We ran r2SCAN meta-GGA on NbNi₂Ir [Pmmn, no. 59] and found that its CIE L* is 82, its CIE a* is 1, its colour coordinate b* is -3 and its CIELAB chroma C* is 3.
When Pd5GaSb [P4/mmm] is calculated with r2SCAN meta-GGA, the CIE L* is 86, the CIE a* is 0.00, the colour coordinate b* is 6 and the CIELAB chroma C* is 6.
We ran r2SCAN meta-GGA on Y₃Al₂Sn₂ [Immm, no. 71] and found that its CIE L* is 76, its CIE a* is -2, its colour coordinate b* is 4 and its CIELAB chroma C* is 5.
We ran r2SCAN meta-GGA on Zr₄ZnSb [P4/mcc, no. 124] and found that its CIE L* is 78, its CIE a* is -2, its colour coordinate b* is 7 and its CIELAB chroma C* is 7.
When r-TiAl₂ is calculated with r2SCAN meta-GGA, the CIE L* is 78, the CIE a* is -1, the colour coordinate b* is 5 and the CIELAB chroma C* is 5.
When La₃SnSb [Cmmm, no. 65] is calculated with r2SCAN+rVV10, the CIE L* is 72, the CIE a* is 0.00, the colour coordinate b* is 3 and the CIELAB chroma C* is 3.
When La₂Ru₃Ge [R3̄m, no. 166] is calculated with r2SCAN meta-GGA, the CIE L* is 79, the CIE a* is 2, the colour coordinate b* is 3 and the CIELAB chroma C* is 4.
We ran r2SCAN meta-GGA on MgIn8Sn2 [P4/mmm] and found that its CIE L* is 95, its CIE a* is 0.00, its colour coordinate b* is 0.00 and its CIELAB chroma C* is 1.
When LaMgAg2 [R-3m] is calculated with r2SCAN meta-GGA, the CIE L* is 80, the CIE a* is 2, the colour coordinate b* is 8 and the CIELAB chroma C* is 9.
We ran r2SCAN meta-GGA on CoBe₂ [Cmcm, no. 63] and found that its CIE L* is 77, its CIE a* is 0.00, its colour coordinate b* is 1 and its CIELAB chroma C* is 1.
When CaMgCu₄ [F4̄3m, no. 216] is calculated with r2SCAN meta-GGA, the CIE L* is 87, the CIE a* is -2, the colour coordinate b* is 15 and the CIELAB chroma C* is 15.
We ran r2SCAN meta-GGA on SrPt₃Ge [Cmcm, no. 63] and found that its CIE L* is 78, its CIE a* is 1, its colour coordinate b* is 0.00 and its CIELAB chroma C* is 1.
We ran r2SCAN meta-GGA on LiN [Immm, no. 71] and found that its CIE L* is 78, its CIE a* is 3, its colour coordinate b* is -2 and its CIELAB chroma C* is 3.
When HfV6Ge6 [P6/mmm] is calculated with r2SCAN meta-GGA, the CIE L* is 75, the CIE a* is 1, the colour coordinate b* is 3 and the CIELAB chroma C* is 3.
When Au2PdAl [P4/mmm] is calculated with r2SCAN meta-GGA, the CIE L* is 76, the CIE a* is 0.00, the colour coordinate b* is 0.00 and the CIELAB chroma C* is 0.00.
When Ba₂AuAl₄Ge₃ [P4̄m2, no. 115] is calculated with r2SCAN meta-GGA, the CIE L* is 79, the CIE a* is -1, the colour coordinate b* is 0.00 and the CIELAB chroma C* is 1.
When Y₄Ag₃Ga [R3̄m, no. 166] is calculated with r2SCAN meta-GGA, the CIE L* is 72, the CIE a* is 1, the colour coordinate b* is 4 and the CIELAB chroma C* is 4.
When Sn₂TaNbSe₄ [P6̄m2, no. 187] is calculated with r2SCAN meta-GGA, the CIE L* is 69, the CIE a* is 5, the colour coordinate b* is 2 and the CIELAB chroma C* is 5.
When RuIr₃Ga₄ [I4/mmm, no. 139] is calculated with r2SCAN meta-GGA, the CIE L* is 72, the CIE a* is 2, the colour coordinate b* is -2 and the CIELAB chroma C* is 2.
When Mo₅Cr₃ [Cmmm, no. 65] is calculated with r2SCAN meta-GGA, the CIE L* is 82, the CIE a* is 0.00, the colour coordinate b* is 1 and the CIELAB chroma C* is 1.
We ran r2SCAN meta-GGA on Rh₅Ir₂Pt [I4/mmm, no. 139] and found that its CIE L* is 92, its CIE a* is -1, its colour coordinate b* is 3 and its CIELAB chroma C* is 3.
We ran r2SCAN meta-GGA on YPdPt [Cmcm, no. 63] and found that its CIE L* is 75, its CIE a* is 2, its colour coordinate b* is -3 and its CIELAB chroma C* is 4.
We ran r2SCAN meta-GGA on BaAu₄Bi [F4̄3m, no. 216] and found that its CIE L* is 78, its CIE a* is 11, its colour coordinate b* is -7 and its CIELAB chroma C* is 13.
We ran r2SCAN meta-GGA on Hf₂VZn [P4/mmm, no. 123] and found that its CIE L* is 76, its CIE a* is 2, its colour coordinate b* is 2 and its CIELAB chroma C* is 3.